We ran r2SCAN+U on Li4CuNi3(PO4)4 (space group Pm) and found that its cell volume (28 atoms) is 276.1 Å³. We ran MS0 on Li6PO5I (space group F-43m) and found that its cell volume is 580.1 Å³ and its number of formula units Z is 4. When In2W2O5 (space group C2/m) is calculated with DFT (r2SCAN), the conventional cell volume (Z = 12) is 1596 Å³. We ran MACE-MPA-0 (machine-learned potential) on the manganese ruthenium germanide MnRu4Ge3 (space group I4/mmm) and found that its volume of the unit cell (16 atoms) is 220.2 Å³. When YMnGe (space group Pnma) is calculated with DFT (r2SCAN), the unit cell volume is 240.5 Å³, the number of formula units Z is 4 and the volume per atom is 20.04 Å³. When WCo2Ni intermetallic (space group P4/mmm) is calculated with DFT (r2SCAN), the cell volume V (4 atoms) is 45.59 Å³. We ran rigid-ion Morse (force field) on the strontium zirconium tin oxide Sr2ZrSnO6 (space group P4/mcc) and found that its cell volume (20 atoms) is 275.2 Å³ and its volume per atom is 13.76 Å³. We ran PET-OMAD-S (machine-learned potential) on the rubidium strontium tin sulfide Rb2SrSn2S4 (space group C2/m) and found that its unit cell volume is 530.4 Å³ and its number of formula units Z is 2. When MgPd2Zn intermetallic (space group I4/mmm) is calculated with DFT (r2SCAN), the unit cell volume is 117.4 Å³, the number of atoms in the cell is 8 and the volume per atom is 14.67 Å³. When the lithium magnesium hafnium boride Li3Mg2Hf2B2 (space group P-6m2) is calculated with DFT (r2SCAN), the volume of the conventional unit cell is 162.4 Å³ and the number of atoms in the cell is 9. When Cd3PbS2Se2 (space group Pm) is calculated with DFT-PBE, the unit cell volume (8 atoms) is 242.6 Å³. We ran DFT (LDA) on zinc blende BeSe (space group F-43m) and found that its unit cell volume (8 atoms) is 131.4 Å³. We ran PET-OMat-S (machine-learned potential) on skutterudite-type NiSb3 and found that its unit cell volume (32 atoms) is 787.7 Å³. When K6NaCu7Te7 (space group P63/m) is calculated with r2SCAN+rVV10, the unit cell volume (Z = 2) is 1150 Å³. When the barium chromium gallium oxide BaCr2Ga2O7 (space group C2/c) is calculated with PBE+U, the volume of the unit cell (Z = 4) is 769.0 Å³. When the molybdenum nickel silicide MoNiSi (space group Imma) is calculated with DFT-PBEsol, the unit cell volume is 144.7 Å³, the number of atoms in the cell is 12 and the volume per atom is 12.06 Å³.